Computed values

## Nb₂Al [#136], for T = 600 K
r2SCAN results
remark: metallic, and in good metals electrons carry most of the heat; the lattice part leaves out scattering by electrons, so may be too high
lattice contribution to the thermal conductivity parallel to a: 7.5 W/(m·K)
κ_lat (b axis): 7.5 W/(m·K)
c-axis lattice thermal conductivity: 10 W/(m·K)

## K₂CaZrSe₄ [#10], for T = 600 K
r²SCAN+rVV10 results
phononic part of the thermal conductivity: 1.5 W/(m·K)
phonon thermal conductivity of the isotopically pure crystal: 1.5 W/(m·K)
lattice thermal conductivity of a polycrystal with 100 nm grains: 1.3 W/(m·K)
lattice thermal diffusivity: 1.0 mm²/s
volumetric specific heat at constant volume: 1.49 MJ/(m³ K)
heat-capacity-weighted mean anharmonic linewidth relative to frequency (%): 5.2

## Ba₂ZnSnS₅ [#36], for T = 600 K
r²SCAN+rVV10 results
lattice contribution to the thermal conductivity parallel to a: 1.2 W/(m·K)
κ_lat (b axis): 0.60 W/(m·K)
c-axis lattice thermal conductivity: 0.74 W/(m·K)

## AgGe2As3 [Cc], at 300 K
r2SCAN results
remark: metallic, and in good metals electrons carry most of the heat; the lattice part leaves out scattering by electrons, so may be too high
lattice contribution to the thermal conductivity parallel to a: 4.5 W/(m·K)
κ_lat (b axis): 3.6 W/(m·K)
c-axis lattice thermal conductivity: 3.9 W/(m·K)

## La₂CoMnO₆ (lanthanum cobalt manganite) [#148], for T = 600 K
r²SCAN+U results
lattice contribution to the thermal conductivity parallel to a: 1.4 W/(m·K)
κ_lat (b axis): 1.4 W/(m·K)
c-axis lattice thermal conductivity: 1.5 W/(m·K)

## Gd₅Y₃O₁₂ [#24], for T = 600 K
r2SCAN results
phononic part of the thermal conductivity: 4.8 W/(m·K)
phonon thermal conductivity of the isotopically pure crystal: 4.8 W/(m·K)
lattice thermal conductivity of a polycrystal with 100 nm grains: 3.1 W/(m·K)
lattice thermal diffusivity: 1.9 mm²/s
volumetric specific heat at constant volume: 2.55 MJ/(m³ K)
heat-capacity-weighted mean anharmonic linewidth relative to frequency (%): 3.3

## AgSiF₅ [#15], for T = 300 K
r2SCAN results
phononic part of the thermal conductivity: 1.8 W/(m·K)
phonon thermal conductivity of the isotopically pure crystal: 1.8 W/(m·K)
lattice thermal conductivity of a polycrystal with 100 nm grains: 1.7 W/(m·K)
lattice thermal diffusivity: 0.77 mm²/s
volumetric specific heat at constant volume: 2.29 MJ/(m³ K)
heat-capacity-weighted mean anharmonic linewidth relative to frequency (%): 7.7

## Sr₃PtO₆ [#148], for T = 300 K
r2SCAN results
phononic part of the thermal conductivity: 5.1 W/(m·K)
phonon thermal conductivity of the isotopically pure crystal: 5.1 W/(m·K)
lattice thermal conductivity of a polycrystal with 100 nm grains: 3.0 W/(m·K)
lattice thermal diffusivity: 2.4 mm²/s
volumetric specific heat at constant volume: 2.15 MJ/(m³ K)
heat-capacity-weighted mean anharmonic linewidth relative to frequency (%): 2.0

## Zn₂Fe₃RhO₈ [#166], for T = 600 K
r²SCAN+U results
phononic part of the thermal conductivity: 9.6 W/(m·K)
phonon thermal conductivity of the isotopically pure crystal: 9.7 W/(m·K)
lattice thermal conductivity of a polycrystal with 100 nm grains: 5.6 W/(m·K)
lattice thermal diffusivity: 2.7 mm²/s
volumetric specific heat at constant volume: 3.56 MJ/(m³ K)
heat-capacity-weighted mean anharmonic linewidth relative to frequency (%): 3.1

## BaNi₂(PO₄)₂ [#148], for T = 300 K
r²SCAN+U results
lattice contribution to the thermal conductivity parallel to a: 6.2 W/(m·K)
κ_lat (b axis): 6.2 W/(m·K)
c-axis lattice thermal conductivity: 2.5 W/(m·K)

## LaBi₃S₆ [#11], for T = 300 K
r²SCAN+rVV10 results
phononic part of the thermal conductivity: 1.5 W/(m·K)
phonon thermal conductivity of the isotopically pure crystal: 1.5 W/(m·K)
lattice thermal conductivity of a polycrystal with 100 nm grains: 1.2 W/(m·K)
lattice thermal diffusivity: 0.99 mm²/s
volumetric specific heat at constant volume: 1.51 MJ/(m³ K)
heat-capacity-weighted mean anharmonic linewidth relative to frequency (%): 3.5

## MgGaF₅ [#20], for T = 300 K
r2SCAN results
lattice contribution to the thermal conductivity parallel to a: 5.6 W/(m·K)
κ_lat (b axis): 5.3 W/(m·K)
c-axis lattice thermal conductivity: 7.0 W/(m·K)

## KPrO₂ [#166], for T = 600 K
r2SCAN results
phononic part of the thermal conductivity: 2.8 W/(m·K)
phonon thermal conductivity of the isotopically pure crystal: 2.8 W/(m·K)
lattice thermal conductivity of a polycrystal with 100 nm grains: 2.3 W/(m·K)
lattice thermal diffusivity: 1.3 mm²/s
volumetric specific heat at constant volume: 2.21 MJ/(m³ K)
heat-capacity-weighted mean anharmonic linewidth relative to frequency (%): 6.4

## Lu2MnS4 [Fd-3m], at 600 K
r2SCAN results
phononic part of the thermal conductivity: 3.6 W/(m·K)
phonon thermal conductivity of the isotopically pure crystal: 3.6 W/(m·K)
lattice thermal conductivity of a polycrystal with 100 nm grains: 1.9 W/(m·K)
lattice thermal diffusivity: 2.1 mm²/s
volumetric specific heat at constant volume: 1.75 MJ/(m³ K)
heat-capacity-weighted mean anharmonic linewidth relative to frequency (%): 3.9

## LaFeTeO₆ [#163], for T = 600 K
r²SCAN+U results
phononic part of the thermal conductivity: 3.1 W/(m·K)
phonon thermal conductivity of the isotopically pure crystal: 3.1 W/(m·K)
lattice thermal conductivity of a polycrystal with 100 nm grains: 2.7 W/(m·K)
lattice thermal diffusivity: 1.1 mm²/s
volumetric specific heat at constant volume: 2.81 MJ/(m³ K)
heat-capacity-weighted mean anharmonic linewidth relative to frequency (%): 3.2

## CrON [#12], for T = 300 K
r2SCAN results
lattice contribution to the thermal conductivity parallel to a: 34 W/(m·K)
κ_lat (b axis): 33 W/(m·K)
c-axis lattice thermal conductivity: 42 W/(m·K)